Simulation summary

r2SCAN gives La2CuInS5 (space group Cmc21) a volume of the unit cell of 774.4 Å³, a number of formula units Z of 4 and a volume per atom of 21.51 Å³.
HSE06 predicts that CuCo₂Y₂ (space group Immm, orthorhombic) (remark: doubtful: the cell isn't fully relaxed) has a unit-cell volume of 193.2 Å³ and a number of atoms in the cell of 10.
r2SCAN predicts that CsCl-type MgTb has a conventional cell volume (2 atoms) of 54.96 Å³ and a volume per atom of 27.48 Å³.
PBEsol predicts that InMgP₂C₂ (space group Pmm2, orthorhombic) has a volume of the conventional unit cell of 99.51 Å³, a number of formula units Z of 1 and a volume per atom of 16.58 Å³.
r2SCAN predicts that Rh₆TaTi (space group P4/mmm, tetragonal) has a conventional cell volume of 113.5 Å³ and a number of atoms in the cell of 8.
PBEsol gives SnZrHf₂O₈ (space group P4̄2m, tetragonal) a unit cell volume (Z = 1) of 132.0 Å³.
r2SCAN gives Ti₃N (space group R3̄c, rhombohedral) a conventional cell volume (hexagonal axes) of 330.2 Å³ and a number of atoms in the cell of 24.
HSE06 gives SnMn₆O₈ (space group Fm3̄m, cubic) a cell volume V of 706.2 Å³, a number of formula units Z of 4 and a volume per atom of 11.77 Å³.
HSE06 gives MgB₂GeN₄ (space group I4̄2m, tetragonal) a cell volume (16 atoms) of 134.3 Å³.
mBEEF gives ZrSc₂MgO (space group P4/mmm, tetragonal) a volume of the conventional unit cell of 90.27 Å³ and a number of atoms in the cell of 5.
PBE gives BaTeS₂ (space group P4̄2₁m, tetragonal) a cell volume V of 221.4 Å³, a number of atoms in the cell of 8 and a volume per atom of 27.68 Å³.
r2SCAN gives HfZrSiGe (space group Pmmm, orthorhombic) a unit cell volume of 73.92 Å³ and a number of atoms in the cell of 4.
r²SCAN+D3(BJ)-ATM gives WScCa₂O₆ (space group C2/m, monoclinic) a volume of the unit cell (Z = 2) of 241.1 Å³.
r²SCAN+U+rVV10 predicts that MoOBr₂ (space group C2/m, monoclinic) has a volume of the unit cell (16 atoms) of 365.3 Å³.
r²SCAN+rVV10 gives AcLaI₅ (space group P2₁/m, monoclinic) a unit-cell volume of 582.1 Å³, a number of atoms in the cell of 14 and a volume per atom of 41.58 Å³.
OFR2 gives SnY (space group Cmcm, orthorhombic) a conventional cell volume of 214.4 Å³, a number of formula units Z of 4 and a volume per atom of 26.80 Å³.
r2SCAN predicts that Ga₃AlTa₄B₄ (space group Cm, monoclinic) has a volume of the unit cell (24 atoms) of 299.5 Å³.
HSE06+D3 gives C₄H₁₂I₄N₂ (space group P1̄, triclinic) a cell volume (Z = 1) of 327.4 Å³.
rVV10 gives Zr₂Hf₃S₉Se (space group Cm, monoclinic) a volume of the unit cell of 696.4 Å³ and a number of atoms in the cell of 30.
r2SCAN predicts that Mg6Pt5Ag (space group P2/m) has a cell volume V (12 atoms) of 189.6 Å³ and a volume per atom of 15.80 Å³.
r2SCAN predicts that AuPtBa₂ (space group Amm2, orthorhombic) has a unit cell volume of 252.1 Å³ and a number of formula units Z of 2.
r²SCAN+rVV10 gives C₆H₆MnN₄S₂ (space group P2₁/c, monoclinic) a volume of the unit cell (Z = 4) of 991.0 Å³.
MACE-MPA-0 (machine-learned potential) gives Sn4S5Se3 (space group R3m) a cell volume (hexagonal axes, 36 atoms) of 914.9 Å³.
r2SCAN gives Hf₈Ge₄Si₆SbTe (space group Amm2, orthorhombic) a cell volume V of 724.4 Å³ and a number of atoms in the cell of 40.
LAK predicts that CuAt (space group F4̄3m, cubic) has a conventional cell volume of 259.7 Å³ and a number of formula units Z of 4.
PBEsol gives PtTa₂ (space group I4/mcm, tetragonal) a unit cell volume of 207.5 Å³ and a number of atoms in the cell of 12.
rigid-ion Morse (force field) gives ideal beta-cristobalite GeO₂ a volume of the conventional unit cell of 499.2 Å³, a number of formula units Z of 8 and a volume per atom of 20.80 Å³.
HSE06 predicts that ScVO2(SeO3)2 (space group P21/c) has a volume of the unit cell (Z = 4) of 715.7 Å³.
PBEsol gives Ga4PAsSb2 (space group Pmm2) a volume of the conventional unit cell of 198.4 Å³, a number of atoms in the cell of 8 and a volume per atom of 24.81 Å³.
HSE06 gives ZnLaGe (space group I4̄m2, tetragonal) a cell volume (12 atoms) of 279.2 Å³ and a volume per atom of 23.27 Å³.
PET-OMAD-S (machine-learned potential) gives AlCd₃ (space group P4/mmm, tetragonal) a volume of the conventional unit cell (4 atoms) of 80.09 Å³.
PET-OMAD-S (machine-learned potential) predicts that SrPd2P2 (space group I4/mmm) has a volume of the conventional unit cell of 171.5 Å³ and a number of atoms in the cell of 10.